tetragonal Al₆Fe₅ (I4/mmm, tetragonal) by r2SCAN → unit cell volume 283.1 Å³, number of atoms in the cell 22
orthorhombic GePdSr₂ (Amm2, orthorhombic) by r2SCAN → unit cell volume 232.0 Å³, number of atoms in the cell 8
hexagonal N₆W₅ (P6₃/mcm, hexagonal) by r2SCAN → unit cell volume (Z = 2) 231.2 Å³
rhombohedral Bi₂CTi₂ (R3̄m, rhombohedral) by r2SCAN → unit cell volume (hexagonal axes) 308.2 Å³, number of formula units Z 3, volume per atom 20.55 Å³
B2 NiMn (Pm-3m) by PBEsol → unit cell volume 23.65 Å³, number of formula units Z 1
orthorhombic F₂₄K₄RuSb₃ (Pmmm, orthorhombic) by PBE0 → unit cell volume (Z = 1) 556.2 Å³
hexagonal FeLa₃MnS₇ (P6₃, hexagonal) by r2SCAN → unit cell volume 549.1 Å³, number of atoms in the cell 24, volume per atom 22.88 Å³
monoclinic KP₃Si₂ (C2/c, monoclinic) by r2SCAN → unit cell volume (Z = 16) 2169 Å³, volume per atom 22.59 Å³
monoclinic F₆InTiZn (C2/c, monoclinic) by r²SCAN+U → unit cell volume 596.5 Å³, number of atoms in the cell 36
MgScRhPt (F-43m) by OFR2 → unit cell volume 252.7 Å³, number of atoms in the cell 16
Fr2AgSbBr2Cl4 (I4/mmm) by PET-MAD-S 1.6 (machine-learned potential) → unit cell volume 643.0 Å³, number of formula units Z 2
hexagonal barium stannate (P6₃/mmc, hexagonal) by PET-OMat-S (machine-learned potential) → unit cell volume 458.7 Å³, number of formula units Z 6
monoclinic C₄H₆FO₆Tb (C2/m, monoclinic) by r²SCAN+rVV10 → unit cell volume 679.7 Å³, number of formula units Z 4
hexagonal thallium(I) orthoborate (P6₃/m, hexagonal) by HSE06 → unit cell volume (14 atoms) 290.4 Å³
Mo3Ru2Rh4B6 (P1) by r2SCAN → unit cell volume (15 atoms) 163.9 Å³
monoclinic AgCuIn₂Se₂Te₂ (C2, monoclinic) by r2SCAN → unit cell volume 465.7 Å³, number of formula units Z 2
hexagonal BInN₂ (P6̄m2, hexagonal) by LDA → unit cell volume 45.01 Å³, number of formula units Z 1
tetragonal Al₄As₂NP (I4̄, tetragonal) by PBEsol → unit cell volume (16 atoms) 292.9 Å³
cubic AgLiTe (F4̄3m, cubic) by PBEsol → unit cell volume (12 atoms) 265.1 Å³
orthorhombic germanium selenide (Cmc2₁, orthorhombic) by r²SCAN+rVV10 → unit cell volume (8 atoms) 190.8 Å³
orthorhombic Mo₅Ti₃ (Cmmm, orthorhombic) by PBEsol → unit cell volume (Z = 2) 244.2 Å³
tetragonal BaBiCa (I4/mmm, tetragonal) by r²SCAN+rVV10 → unit cell volume 466.3 Å³, number of formula units Z 4
tetragonal PdPt₅Zn₄ (P4/mmm, tetragonal) by r2SCAN → unit cell volume (10 atoms) 144.2 Å³
Ti6CoNi (P-6m2) by PBEsol → unit cell volume 119.6 Å³, number of formula units Z 1, volume per atom 14.95 Å³
rhombohedral Al₂Ge₃Zr₅ (R3̄m, rhombohedral) by PET-OMat-S (machine-learned potential) → unit cell volume (hexagonal axes, Z = 3) 643.2 Å³
tetragonal Ag₃AuGa₂In₂Te₈ (P4̄, tetragonal) by r²SCAN+rVV10 → unit cell volume 505.4 Å³, number of formula units Z 1
rhombohedral AuNi₄ (R3̄m, rhombohedral) by PBEsol → unit cell volume (hexagonal axes) 180.4 Å³, number of atoms in the cell 15
cubic PtSc₂Sn (Fm3̄m, cubic) by r²SCAN+rVV10 → unit cell volume 317.3 Å³, number of formula units Z 4
alarsite (aluminum arsenate) by PBEsol → unit cell volume (18 atoms) 248.4 Å³
monoclinic AgAl₁₆Ga₈In₇O₄₈ (P2, monoclinic) by HSE06 → unit cell volume (80 atoms) 929.6 Å³
orthorhombic B₄Pa₂Ru₅ (Fmmm, orthorhombic) by r2SCAN → unit cell volume (Z = 4) 595.8 Å³
ε-TiH2 (I4/mmm) by PBEsol → unit cell volume (Z = 2) 41.75 Å³